We ran DFT-PBEsol on MgHg6Te7 (space group R3m) and found that its unit cell volume (hexagonal axes) is 1447 Å³, its number of formula units Z is 3 and its volume per atom is 34.45 Å³.
We ran r2SCAN+D4 on tetragonal GeTeZr (space group P4/nmm) and found that its volume of the conventional unit cell is 138.8 Å³ and its number of formula units Z is 2.
When orthorhombic Al5Ge4InRh2Y6 (space group Amm2) is calculated with DFT-HSE06, the cell volume is 717.0 Å³ and the number of formula units Z is 2.
When hexagonal NaZnSb (sodium zinc antimonide) (space group P6_3/mmc) is calculated with PET-MAD-S 1.6 (machine-learned potential), the unit-cell volume is 155.1 Å³ and the number of atoms in the cell is 6.